Crystal  Space group  Functional  Result
K3CePu2S6  C2/m  r2SCAN+rVV10  unit cell volume (24 atoms) 652.3 Å³; volume per atom 27.18 Å³
rhombohedral K$_{4}$MnBr$_{6}$  R$\bar{3}$c  r2SCAN+U+rVV10  unit cell volume (hexagonal axes, 66 atoms) 2094 Å³
hexagonal Ru$_{5}$Ni  P$\bar{6}$m2  r²SCAN  unit cell volume (Z = 1) 78.56 Å³
orthorhombic AuTaO$_{4}$  Pmma  r²SCAN  unit cell volume (12 atoms) 167.4 Å³